First-principles data

tetragonal NiIr2Pt (P4mm) by r²SCAN -> states at the Fermi level 0.93 per eV per atom